When Zr4AlC3 in P63/mmc is calculated with revTPSS, the unit cell volume is 241.9 Å³ and the number of formula units Z is 2.

We ran DFT-HSE06 on Ag5Cu3 in I4mm and found that its unit cell volume is 250.0 Å³, its number of formula units Z is 2 and its volume per atom is 15.62 Å³.